At the r2SCAN+rVV10 level, AgGaCl4 (P-42c) shows a unit cell volume of 330.1 Å³ and a number of atoms in the cell of 12.
At the DFT-PBEsol level, CsMnBr3 (P63/mmc) (remark: not the ground state) shows a unit cell volume of 315.5 Å³, a number of atoms in the cell of 10 and a volume per atom of 31.55 Å³.
At the Stillinger-Weber (force field) level, zinc-blende ZnTe shows a unit cell volume of 227.1 Å³ and a number of atoms in the cell of 8.
At the DFT (r2SCAN) level, Na4SrCO (P-6m2) shows a unit cell volume (Z = 1) of 145.7 Å³.